DFT results

| formula | space group | system | theory | remark | ΔH$_f$ [eV/atom] |
|---|---|---|---|---|---|
| V$_4$SrO$_9$ | No. 85 | - | r²SCAN+U | - | -2.7 |
| β-AgK$_2$F$_4$ | - | - | DFT (r2SCAN) | - | -2.3 |
| Sn$_2$Sc$_6$P | No. 189 | - | DFT (r2SCAN) | - | -0.8 |
| Pd3Ag4 | Immm | - | DFT-LDA | doubtful: it includes the strain energy of another functional's geometry | 0.0 |
| C7H7CuINO | P212121 | - | r²SCAN+rVV10 | - | -0.1 |
| Al$_{0.5}$V$_{0.5}$B$_2$ | No. 191 | substitutionally disordered alloy | DFT (r2SCAN) | - | -0.4 |
| InAgPdPt | No. 47 | - | hybrid DFT (HSE06) | doubtful: it includes the strain energy of another functional's geometry | -0.5 |
| NiUAs$_2$ | No. 129 | - | DFT (r2SCAN) | - | -0.8 |